According to BEEF-vdW, on RPBE's structures, a (100) slab of Ni7RhAs7Se8S [P1] has an adsorption energy of H by BEEF-vdW of 0.34 eV, an adsorption energy of S by BEEF-vdW of 0.25 eV and an adsorption energy of H less that of S by BEEF-vdW of 0.09 eV.